Computed values

r2SCAN run on Nb3In in Pm-3n finished: magnetic moment = 0.00 μ_B/atom
r2SCAN + spin-orbit coupling run on Co6NiRh in P-6m2, no. 187 finished: orbital contribution to the Ni magnetic moment with spins oriented along the c axis = 0.043 μ_B, orbital moment of Ni for a-axis magnetisation = 0.040 μ_B
r2SCAN run on MgRhAl5 in P4/mmm, no. 123 finished: bulk modulus K = 98 GPa
r2SCAN run on Zr3Co2PdAl3 in P-62m, no. 189 finished: log-log slope of magnetic moment versus volume = 2.36, bulk modulus of elasticity = 140 GPa